r2SCAN+rVV10 gives RbAgTe [Pnma] a net magnetic moment μ of 0.0 μ_B/atom. r2SCAN+rVV10 predicts that As₃Ca₂Li₃Mg [R3m] has a net magnetic moment μ of 0.0 μ_B/atom. r²SCAN gives GaPdRh [Pnma] a net magnetic moment μ of 0.0 μ_B/atom. PBE predicts that Nb₃SnTi₄ [P4/mmm] has a net magnetic moment μ of 0.0 μ_B/atom.